Simulation summary

Crystal	Space group	Case	Theory	Computed band gap [eV]	experiment
monoclinic CuGaMgSe3	#8	-	DFT-HSE06	1.4	-
orthorhombic CaO8TeZr2	#65	+1.5% biaxial strain parallel to (001)	DFT-HSE06	3.8	-
Ag3Zn3Ga2	C2/m	(010) surface, 8.5 Å film	DFT-HSE06	0.0	-
BeCd2Hg2Te5	P1	-	DFT-r2SCAN	0.9	-
FeP4	C2221	-	DFT-r2SCAN	1.1	FeP4 (monoclinic, P21/c): band gap 0.32 eV (300 K, thermal gap, twice the resistivity activation energy, resistivity vs temperature)
tetragonal Ac2BrILa4O8	#139	-	DFT-HSE06	4.1	-
tetragonal Mg31O40RuZn8	#123	-	DFT-HSE06	2.7	-
CuSiPS	R3m	-	HSE06+D3	0.9	-